First-principles data

We ran an optimally tuned hybrid (PBE-based) on Zn2BeP2 [P1] and found that its optimally tuned short-range exact-exchange fraction is 24.8 % and its Wannier spread Ω of the orbital used for tuning is 2.71 Å².